CrSiF6 (P-1)
functional: r2SCAN + SOC
orbital moments (spins along [−0.74 1 −0.46], Cr): -0.038 μB

MoMnP (P6̄2m)
functional: r2SCAN + SOC
orbital moments (spins along c, Mo): -0.002 μB
orbital moments (spins along [120], Mo): -0.009 μB

VNi6Rh (Amm2)
functional: r2SCAN + SOC
orbital moments (spins along a, V): -0.010 μB
orbital moments (spins along b, V): -0.006 μB

Ag₂CrF₇ (C2/c)
functional: r2SCAN + SOC
orbital moments (spins along [1 0 0.31], Ag): 0.028 μB
orbital moments (spins along [1 0 0.31], Cr): -0.031 μB
orbital moments (spins along b, Ag): 0.090 μB
orbital moments (spins along b, Cr): -0.028 μB

Fe3Ni3Ir2 (Immm)
functional: r2SCAN + SOC
orbital moments (spins along a, Ir): 0.021 μB

Co₃CrS₄ (P4̄3m)
functional: r2SCAN + SOC
orbital moments (spins along [110], Co): 0.077 μB
orbital moments (spins along [110], Cr): -0.009 μB
orbital moments (spins along c, Co): 0.083 μB
orbital moments (spins along c, Cr): 0.005 μB

Ba₃Ti₂VO₈ (P3̄m1)
functional: r2SCAN + SOC
orbital moments (spins along a, V): -0.026 μB

Zr₃FeRh₂ (P4/mmm)
functional: r2SCAN + SOC
orbital moments (spins along c, Fe): 0.032 μB
orbital moments (spins along c, Rh): 0.002 μB
orbital moments (spins along a, Rh): 0.008 μB

TaFeGe (P4/nmm)
functional: r2SCAN + SOC
orbital moments (spins along c, Fe): 0.072 μB
orbital moments (spins along c, Ge): 0.007 μB
orbital moments (spins along a, Fe): 0.118 μB

Fe₂CoGaN (P4/mmm)
functional: r2SCAN + SOC
orbital moments (spins along a, N): 0.003 μB

eta-carbide Mo₃Co₃C
functional: r2SCAN + SOC
orbital moments (spins along a, Mo): -0.007 μB

Ru2FeGa (Fm-3m)
functional: r2SCAN + SOC
orbital moments (spins along [1 1 −1], Ru): -0.012 μB
orbital moments (spins along [1 −1 0], Fe): 0.053 μB

Sc₄CoRhCu₂ (R3̄m)
functional: r2SCAN + SOC
orbital moments (spins along c, Co): 0.047 μB
orbital moments (spins along c, Rh): 0.005 μB
orbital moments (spins along a, Co): 0.048 μB
orbital moments (spins along a, Rh): 0.004 μB

Bi2MnS4 (Fd-3m)
functional: r2SCAN + SOC
orbital moments (spins along a, Mn): 0.004 μB

Hf₂Fe₃Ir (P6₃/mmc)
functional: r2SCAN + SOC
orbital moments (spins along c, Hf): -0.008 μB
orbital moments (spins along c, Fe): 0.059 μB
orbital moments (spins along a, Fe): 0.083 μB

TiTaPt6 (P4/mmm)
functional: r2SCAN + SOC
orbital moments (spins along c, Ti): 0.021 μB
orbital moments (spins along c, Ta): -0.035 μB
orbital moments (spins along a, Ti): 0.024 μB
orbital moments (spins along a, Ta): -0.038 μB

CuNi₄S₈ (F4̄3m)
functional: r2SCAN + SOC
orbital moments (spins along a, Ni): 0.006 μB

NaCrVCl₆ (P3̄1c)
functional: r2SCAN + SOC
orbital moments (spins along c, V): -0.026 μB
orbital moments (spins along [1 −1 0], V): -0.025 μB

Na₃CoCr₃S₈ (R3̄m)
functional: r2SCAN + SOC
orbital moments (spins along c, Co): -0.014 μB
orbital moments (spins along a, Co): -0.010 μB

Heusler Ru2MnGa (Fm-3m)
functional: r2SCAN + SOC
orbital moments (spins along [1 −1 0], Ru): 0.006 μB
orbital moments (spins along [1 −1 0], Mn): 0.027 μB

Fe₂CoCuN (P4/mmm)
functional: r2SCAN + SOC
orbital moments (spins along c, Fe): 0.069 μB
orbital moments (spins along c, Co): 0.085 μB
orbital moments (spins along c, N): 0.003 μB
orbital moments (spins along a, Co): 0.067 μB

MoFeCoNi (I4̄m2)
functional: r2SCAN + SOC
orbital moments (spins along a, Co): 0.044 μB

AgCr₂S₄ (P2/m)
functional: r2SCAN + SOC
orbital moments (spins along b, Ag): 0.013 μB

Sc₂Co₃Ru (P6₃/mmc)
functional: r2SCAN + SOC
orbital moments (spins along c, Co): 0.090 μB
orbital moments (spins along a, Co): 0.087 μB
orbital moments (spins along a, Ru): 0.032 μB

Co₂Pt₂GeSi (P4mm)
functional: r2SCAN + SOC
orbital moments (spins along c, Ge): 0.001 μB
orbital moments (spins along a, Co): 0.047 μB

HfFePdAl (F4̄3m)
functional: r2SCAN + SOC
orbital moments (spins along c, Pd): 0.016 μB
orbital moments (spins along a, Pd): 0.002 μB

MnCrS₄ (P2/m)
functional: r2SCAN + SOC
orbital moments (spins along b, Cr): -0.023 μB

AgCrF₆ (P1̄)
functional: r2SCAN + SOC
orbital moments (spins along [1 0.41 0.33], Ag): 0.049 μB
orbital moments (spins along [1 0.41 0.33], Cr): -0.033 μB
orbital moments (spins along [−0.25 −0.08 1], Ag): 0.075 μB
orbital moments (spins along [−0.25 −0.08 1], Cr): -0.021 μB

MnCoGe (P6̄2m)
functional: r2SCAN + SOC
orbital moments (spins along c, Co): 0.038 μB
orbital moments (spins along a, Co): 0.047 μB

TiNi₂Pd₃ (Cmmm)
functional: r2SCAN + SOC
orbital moments (spins along a, Ti): -0.003 μB

CaFeIrSi₂ (I4̄m2)
functional: r2SCAN + SOC
orbital moments (spins along b, Fe): 0.094 μB

vanadium disulfide (R3̄m)
functional: r2SCAN + SOC
orbital moments (spins along c, V): -0.013 μB
orbital moments (spins along a, V): -0.019 μB